Sr5ZrTi4O15 (Cmmm) | DFT (r2SCAN) | energy above hull 22 meV/atom | cohesive energy 6.50 eV/atom | density 5.15 g/cm³
Sr5Bi2Sb2 (Cmce) | r2SCAN+rVV10 | energy above hull 8 meV/atom | cohesive energy 3.44 eV/atom | density 5.61 g/cm³ | formation energy with spin-orbit coupling -1.159 eV/atom
CuCd2(AsO4)2 (P-1) | DFT (r2SCAN) | energy above hull 0.0 meV/atom | cohesive energy 3.98 eV/atom | density 5.30 g/cm³
K3Ho3PaS8 (R-3m) | r2SCAN+rVV10 (remark: 4f levels left out) | energy above hull 21 meV/atom | density 4.49 g/cm³ | net moment without 4f moments 0.00 μB per formula unit | formation energy with spin-orbit coupling -2.120 eV/atom
Fe4OF7 (Cm) | r2SCAN+U | energy above hull 32 meV/atom | density 4.28 g/cm³
FrAgF4 (Immm) | DFT (r2SCAN) | energy above hull 8 meV/atom | density 5.92 g/cm³ | formation energy with spin-orbit coupling -1.897 eV/atom
Ba7Sr6 (Cm) | DFT (r2SCAN) | energy above hull 92 meV/atom | cohesive energy 1.85 eV/atom | density 2.99 g/cm³
(SeBr3)(IBr2) (P-1) | r2SCAN+rVV10 | energy above hull 29 meV/atom | cohesive energy 1.75 eV/atom | density 4.11 g/cm³ | formation energy with spin-orbit coupling -0.102 eV/atom
C13H7Cl3O3 (P-1) | r2SCAN+rVV10 | energy above hull 272 meV/atom | cohesive energy 5.19 eV/atom | density 1.78 g/cm³
TlSe-type thallium indium diselenide | r2SCAN+rVV10 | energy above hull 0.0 meV/atom | cohesive energy 3.27 eV/atom | density 7.11 g/cm³ | formation energy with spin-orbit coupling -0.627 eV/atom [experiment: density = 7.18 g/cm³ (tetragonal, single crystal, 293 K)]
NaMo6Cl13 (P-1) | r2SCAN+U+rVV10 | energy above hull 287 meV/atom | density 3.70 g/cm³
C11H18N4S3 (P21) | r2SCAN+rVV10 | energy above hull 173 meV/atom | cohesive energy 4.39 eV/atom | density 1.48 g/cm³